Simulation summary

1. hexagonal indium aluminum oxide (InAlO3) (space group P6_3/mmc): PBEsol unit cell volume 108.8 Å³, number of formula units Z 2, volume per atom 10.88 Å³
2. orthorhombic zinc mercury sulfide (Zn3HgS4) (space group Amm2): Stillinger-Weber (force field) unit cell volume 372.8 Å³, number of formula units Z 2, volume per atom 23.30 Å³
3. Ga2Zr7N7 (space group P4/nmm): LDA unit cell volume 402.2 Å³, number of formula units Z 2, volume per atom 12.57 Å³
4. orthorhombic Ni-Rh-Ga compound Ni3Rh3Ga2 (space group Pmmm): r2SCAN unit cell volume (Z = 1) 100.6 Å³
5. monoclinic SnMoSSe3 (space group Pm): BEEF-vdW unit cell volume 155.6 Å³, number of formula units Z 1
6. orthorhombic Ir-Co-Ni compound IrCo2Ni (space group Pmmm): PBE (remark: not the ground state) unit-cell volume 47.67 Å³, number of formula units Z 1
7. trigonal Cd4Hg4Te7Se (space group P3m1): Stillinger-Weber (force field) unit cell volume 528.3 Å³, number of formula units Z 1, volume per atom 33.02 Å³
8. orthorhombic calcium bismuth tantalum oxide (Ca2BiTaO6) (space group Pmm2): PBE cell volume (10 atoms) 171.2 Å³
9. orthorhombic ordered In0.5Ga0.5Se0.25S0.75 (space group Fmm2): PBEsol unit cell volume 731.9 Å³, number of atoms in the cell 32, volume per atom 22.87 Å³
10. orthorhombic europium osmium rhodium boride (Eu2OsRh4B4) (space group Fmmm): r2SCAN cell volume (44 atoms) 613.4 Å³
11. hexagonal KNaTeO3 (space group P6_3): PBE unit cell volume 219.8 Å³, number of formula units Z 2
12. orthorhombic Ba-Sr-Pb compound BaSrPb (space group Pnma): r2SCAN unit-cell volume 508.9 Å³, number of formula units Z 4
13. trigonal Rh-Ir compound Rh7Ir2 (space group P-3m1): vdW-DF-cx volume of the unit cell 123.4 Å³, number of formula units Z 1
14. triclinic strontium lanthanum ruthenium oxide (Sr2LaRuO6) (space group P-1): r2SCAN (remark: not the ground state) volume of the unit cell (Z = 1) 147.4 Å³, volume per atom 14.74 Å³
15. NaCa3IrO6 (space group R-3c): r2SCAN volume of the conventional unit cell (hexagonal axes) 821.0 Å³, number of atoms in the cell 66
16. tetragonal strontium ruthenium rhodium silicide (Sr2RuRhSi2) (space group P-4m2): PET-MAD-S 1.6 (machine-learned potential) volume of the unit cell (Z = 1) 138.2 Å³, volume per atom 23.03 Å³
17. tetragonal GeBiSbS4 (space group I-4m2): LDA volume of the conventional unit cell (14 atoms) 318.5 Å³
18. cubic Mo-Ru-Al compound Mo6RuAl (space group Pm-3): r2SCAN conventional cell volume 121.8 Å³, number of atoms in the cell 8
19. LuS (space group P63/mmc): PBE+D3 cell volume V 77.40 Å³, number of atoms in the cell 4
20. Zr2CuGe (space group P4/mmm): r2SCAN volume of the conventional unit cell (4 atoms) 71.43 Å³, volume per atom 17.86 Å³
21. W3Mn (space group Fm-3m): revTPSS unit cell volume (16 atoms) 231.5 Å³
22. tetragonal vanadium tungsten oxide (VWO5) (space group I4mm): r2SCAN unit cell volume (Z = 2) 230.0 Å³
23. orthoferrite TmFeO3: PBEsol unit cell volume 213.0 Å³, number of formula units Z 4
24. Cd4HgS4Te (space group Imm2): HSE06 unit cell volume 547.2 Å³, number of atoms in the cell 20
25. monoclinic thorium tantalum molybdenum oxide (ThTaMoO6) (space group P2_1/c): r²SCAN+U+rVV10 unit cell volume (Z = 4) 473.4 Å³
26. tetragonal Nb-W compound Nb5W3 (space group P4/mmm): HSE06 unit cell volume 135.6 Å³, number of atoms in the cell 8, volume per atom 16.94 Å³
27. hexagonal indium gallium aluminum oxide (In2GaAlO6) (space group P-6m2): RPBE+D3 unit cell volume 116.5 Å³, number of formula units Z 1
28. InAl3As4 (space group Amm2): PET-OMat-S+D3(BJ) (machine-learned potential) cell volume V 385.5 Å³, number of formula units Z 2, volume per atom 24.09 Å³
29. hexagonal CsMgCl3 (space group P63/mmc): PBEsol unit cell volume 275.6 Å³, number of atoms in the cell 10, volume per atom 27.56 Å³
30. tetragonal barium cadmium bismuth fluoride (BaCdBiF) (space group P4/nmm): HSE06 cell volume V 217.0 Å³, number of formula units Z 2
31. orthorhombic Nb-Ru-Co compound NbRu2Co (space group Pmm2): SOGGA cell volume V (Z = 2) 106.4 Å³
32. orthorhombic Ga2AlNP2 (space group Imm2): PET-OMAD-S+D3(BJ) (machine-learned potential) volume of the unit cell 194.2 Å³, number of formula units Z 2, volume per atom 16.18 Å³